1. Na3As-type Na3Sb: r2SCAN meta-GGA cell volume (Z = 2) 233.2 Å³, volume per atom 29.14 Å³
2. PbHg2ZnSe4 (space group Pm): DFT (PBEsol) cell volume (Z = 1) 222.4 Å³, volume per atom 27.80 Å³
3. WRuSi (space group F-43m): DFT (PBE) cell volume 197.6 Å³, number of formula units Z 4
4. HfP2O6F2 (space group P-3m1): r²SCAN+D4 cell volume (11 atoms) 150.0 Å³
5. hcp Ru (space group P63/mmc): DFT-LDA cell volume 26.17 Å³, number of atoms in the cell 2
6. CoMgCr4O8 (space group F-43m): PET-OMat-S (machine-learned potential) (remark: not the ground state) cell volume 611.0 Å³, number of atoms in the cell 56
7. PbRhF6 (space group R-3m): r2SCAN meta-GGA cell volume (hexagonal axes) 319.3 Å³, number of atoms in the cell 24
8. TiCu2Ir (space group Pmm2): DFT (PBEsol) cell volume (Z = 1) 52.75 Å³
9. HfNiGe (space group Pnma): r2SCAN meta-GGA cell volume 181.6 Å³, number of atoms in the cell 12
10. ScInS2 (space group P6_3/mmc): PET-OMat-S (machine-learned potential) cell volume (8 atoms) 182.4 Å³
11. RePt (space group Pmma): DFT (PBE) cell volume 60.32 Å³, number of atoms in the cell 4, volume per atom 15.08 Å³
12. Ba5As3O (space group I4/mcm): r²SCAN+rVV10 cell volume 1159 Å³, number of formula units Z 4, volume per atom 32.20 Å³